DFT results

## As2Te3 (C2/m)
PET-OMAD-S+D3(BJ) (machine-learned potential) results
cell volume V: 513.3 Å³
number of atoms in the cell: 20
volume per atom: 25.66 Å³

## KNaBeGeI6 (R3)
PET-MAD-S 1.6+D3(BJ) (machine-learned potential) results
cell volume (hexagonal axes, Z = 3): 1198 Å³

## TiAs (P63/mmc)
r2SCAN results
cell volume (Z = 4): 138.2 Å³

## wurtzite-derived Zn3WN4
r2SCAN results
unit cell volume (Z = 2): 195.9 Å³
volume per atom: 12.24 Å³

## Au3CuSn4 (P-3m1)
PBEsol results
unit-cell volume (Z = 1): 170.9 Å³
volume per atom: 21.37 Å³

## Ti2O3F (Amm2)
r2SCANh results
volume of the unit cell (12 atoms): 131.0 Å³

## Au2AgCoIn2 (P-4m2)
r2SCAN+rVV10 results
remark: not the ground state
volume of the unit cell (6 atoms): 123.8 Å³
volume per atom: 20.63 Å³

## MgBe3O4 (P-43m)
r2SCAN results
volume of the conventional unit cell: 64.24 Å³
number of formula units Z: 1

## Li3RaHg2 (P6/mmm)
r2SCAN results
unit cell volume (6 atoms): 155.9 Å³
volume per atom: 25.98 Å³

## Sc4S (R-3m)
r2SCAN results
conventional cell volume (hexagonal axes, 15 atoms): 342.6 Å³

## NbPd3 (P63/mmc)
PET-OMat-S (machine-learned potential) results
unit-cell volume: 125.0 Å³
number of atoms in the cell: 8

## ZnO (R3m)
r2SCAN results
cell volume (hexagonal axes): 213.9 Å³
number of atoms in the cell: 18

## CuPI5 (P21)
r2SCAN+rVV10 results
cell volume V: 498.3 Å³
number of atoms in the cell: 14

## β-Sn (I41/amd)
PBE results
unit-cell volume (4 atoms): 113.1 Å³

## Sc5In2Bi2 (Cmce)
r2SCAN+rVV10 results
cell volume V (Z = 4): 884.2 Å³
volume per atom: 24.56 Å³

## Ca2Rh4PdAs3 (P-4m2)
r2SCAN results
volume of the conventional unit cell (10 atoms): 177.9 Å³

## LiScHf2O6 (R3)
PBEsol results
unit cell volume (hexagonal axes, 30 atoms): 348.4 Å³
volume per atom: 11.61 Å³

## Al8C3N4 (R3m)
r2SCAN results
unit cell volume (hexagonal axes): 1964 Å³
number of atoms in the cell: 180
volume per atom: 10.91 Å³

## D022-TiGa3
rev-vdW-DF2 results
unit-cell volume (8 atoms): 124.8 Å³
volume per atom: 15.60 Å³

## RuNi2Al3 (P4/mmm)
r2SCAN+rVV10+SOC results
unit cell volume (Z = 1): 73.52 Å³

## SnPbSeTe (P4/mmm)
LDA results
volume of the conventional unit cell: 115.7 Å³
number of formula units Z: 1

## Li5HBr3F (Cm)
r2SCAN results
volume of the unit cell: 383.4 Å³
number of formula units Z: 2
volume per atom: 19.17 Å³

## Ca2Bi2O2Se3 (C2/m)
rev-vdW-DF2 results
cell volume V (18 atoms): 411.3 Å³

## W2S3Se (Pmm2)
MACE-MPA-0+D3(BJ) (machine-learned potential) results
unit cell volume: 222.0 Å³
number of formula units Z: 2